Al₂Ga₂SeTe₅ (P1) / r²SCAN / unit cell volume (10 atoms) 310.1 Å³
Si2TeS3 (P21/c) / r²SCAN+rVV10 / unit cell volume 638.6 Å³ / number of formula units Z 4
BLiO₅U (P2₁/c) / r²SCAN+rVV10 / unit-cell volume (Z = 4) 397.1 Å³
RbTlAl₂Te₄ (rubidium thallium aluminum telluride) (I422) / r²SCAN+rVV10 / conventional cell volume (16 atoms) 513.9 Å³
B₁₂BiPbSc₇ (Pmm2) / r²SCAN+rVV10 / volume of the unit cell 519.5 Å³ / number of atoms in the cell 42 / volume per atom 12.37 Å³
Fe3Ag2Au3 (P4/mmm) / r²SCAN / volume of the conventional unit cell (8 atoms) 123.4 Å³
Rb₃Bi₂Br₉ (rubidium bismuth bromide) (R3) / r²SCAN+rVV10 / conventional cell volume (hexagonal axes, Z = 3) 1648 Å³
intermetallic TaGa (Cmmm) / GGA-PBEsol / cell volume V (4 atoms) 64.42 Å³
GeSb₂Ti₈ (C2/m) / r²SCAN / unit-cell volume (22 atoms) 383.7 Å³
β-O₂Pb (P4₂/mnm) / r²SCAN+rVV10 / volume of the conventional unit cell 83.76 Å³ / number of formula units Z 2 / volume per atom 13.96 Å³
Te (P3121) / PET-OMAD-S (machine-learned potential) / cell volume V (3 atoms) 95.47 Å³
CdHg2S2Se (Cmc21) / Stillinger-Weber (force field) / cell volume V (24 atoms) 623.2 Å³
intermetallic NiFe (Pm3̄m) / GGA-PBEsol / unit-cell volume (Z = 1) 22.14 Å³
YZr2P3 (Immm) / r²SCAN / volume of the conventional unit cell (12 atoms) 236.9 Å³ / volume per atom 19.74 Å³
ordered In₀.₆Al₀.₄Sb (C2/m) / PET-MAD-S 1.6 (machine-learned potential) / unit cell volume 523.2 Å³ / number of atoms in the cell 20
HfTiO4 (Pc) / LDA / unit cell volume (12 atoms) 125.5 Å³ / volume per atom 10.46 Å³